[GLLB-SC] Rb4TeSSe4 (Cm), (100) in-plane biaxial strain of +0.8%: computed bandgap = 2.02 eV
[DFT (r2SCAN)] Zr3PN6 (Cmc2_1) (remark: metallic, and in good metals electrons carry most of the heat): bulk-to-shear modulus ratio = 2.17, longitudinal sound velocity vL = 7.78 km/s, transverse sound velocity = 4.16 km/s, average sound speed v_avg = 4.64 km/s, Debye temperature (ΘD) = 611 K, κ_min = 1.7 W m-1 K-1
[DFT (r2SCAN)] Li4CeSc3S8 (R-3m): total magnetic moment per atom = 0.06 μB/atom
[r²SCAN+rVV10] C4H11GaN2S2 (P2_1/c): n-type DOS effective mass = 8.7 m₀, conduction-band effective DOS at 300 K = 6.4e+20 cm^-3, spacing of the two lowest CBs = 0.00 eV, valence-band hole effective mass = 5.4 m₀, hole DOS effective mass = 8.1 m₀, VB effective density of states at 300 K = 5.7e+20 cm^-3